15R-CSi [No. 160], anion: C by DFT-r2SCAN -> ΔE_rxn for hydrolytic decomposition yielding CH4 -2.06 eV per H₂O